DFT results

[r2SCAN+rVV10] tetragonal TiAl(110) on cubic SrTiO3(100) (remark: this method failed a lab check: work of separation): work of separation per unit area = 2.44 J/m2